Computed values

- Li3BS3 (space group Pnma), holes: HSE06+SOC Seebeck coefficient at 600 K (doping 1e+18 per cm³) 738 μV/K, Seebeck coefficient at 600 K (doping 1e+19 per cm³) 540 μV/K, Seebeck coefficient at 600 K (doping 1e+20 per cm³) 344 μV/K, Seebeck coefficient at 600 K (doping 1e+21 per cm³) 158 μV/K
- Ba3Au2Zn2As4 (space group P-3m1): r2SCAN+rVV10 states at Fermi level with spin-orbit coupling 0.04 per eV per atom